[r²SCAN] KLaTi₂O₆ [R3]: cell volume per atom = 12.0 A^3/atom
[r2SCAN+U] CdFeF₄ [I4/mcm]: crystal density = 5.47 g/cm³